Within r2SCAN meta-GGA, CsBiBrF3 in C2/m is found to have an average Cs Bader charge of 0.92 e, an average Bi Bader charge of 2.08 e, an average Br Bader charge of -0.69 e and an average F Bader charge of -0.77 e.
Within r2SCAN+rVV10, Rb2CdThSe4 in P2/m is found to have an average Rb Bader charge of 0.79 e, an average Cd Bader charge of 0.90 e, an average Th Bader charge of 2.26 e and an average Se Bader charge of -1.18 e.
Tl2GaTiCl6 in P-1 was studied in r2SCAN+U+rVV10, where its average Tl Bader charge equals 0.78 e, its average Ga Bader charge equals 0.78 e, its average Ti Bader charge equals 1.91 e and its average Cl Bader charge equals -0.71 e.
Within r2SCAN+rVV10, NpZrS4 in C2/m is found to have an average Np Bader charge of 2.03 e, an average Zr Bader charge of 2.21 e and an average S Bader charge of -1.06 e.
lithium cobalt fluorosulfate in P-1 was studied in r2SCAN+U, where its average Li Bader charge equals 0.92 e, its average Co Bader charge equals 1.54 e, its average S Bader charge equals 4.09 e, its average O Bader charge equals -1.44 e and its average F Bader charge equals -0.80 e.
Within r2SCAN+U, Cr4O3F9 in P1 is found to have an average Cr Bader charge of 2.16 e, an average O Bader charge of -0.81 e and an average F Bader charge of -0.69 e.
Cs4Mg3H10 in Cmce was studied in r2SCAN meta-GGA, where its average Cs Bader charge equals 0.78 e, its average Mg Bader charge equals 1.65 e and its average H Bader charge equals -0.81 e.
Within r2SCAN meta-GGA, La8Si5Bi in I-4 is found to have an average La Bader charge of 1.38 e, an average Si Bader charge of -1.89 e and an average Bi Bader charge of -1.58 e.
Ge3SiO8 in P3221 was studied in r2SCAN meta-GGA, where its average Ge Bader charge equals 2.57 e, its average Si Bader charge equals 3.34 e and its average O Bader charge equals -1.38 e.
La3Al4Ge6 in P-3m1 was studied in r2SCAN meta-GGA, where its average La Bader charge equals 1.46 e, its average Al Bader charge equals 1.64 e and its average Ge Bader charge equals -1.83 e.
Ta3V(PO4)6 in P1 was studied in r2SCAN+U, where its average Ta Bader charge equals 3.18 e, its average V Bader charge equals 2.13 e, its average P Bader charge equals 3.92 e and its average O Bader charge equals -1.47 e.
Within r2SCAN meta-GGA, Ta3W13 in Amm2 is found to have an average Ta Bader charge of 0.70 e and an average W Bader charge of -0.16 e.
Hf15Zr in P-6m2 was studied in r2SCAN meta-GGA, where its average Hf Bader charge equals -0.03 e and its average Zr Bader charge equals 0.50 e.
Within r2SCAN meta-GGA, MnSn2 in I4/mcm is found to have an average Mn Bader charge of 0.36 e and an average Sn Bader charge of -0.18 e.
Within r2SCAN meta-GGA, AgCu2TiS4 in I-42m is found to have an average Ag Bader charge of 0.47 e, an average Cu Bader charge of 0.64 e, an average Ti Bader charge of 1.77 e and an average S Bader charge of -0.88 e.
Ba12MgZn5 in Immm was studied in r2SCAN meta-GGA, where its average Ba Bader charge equals 0.79 e, its average Mg Bader charge equals -1.62 e and its average Zn Bader charge equals -1.42 e.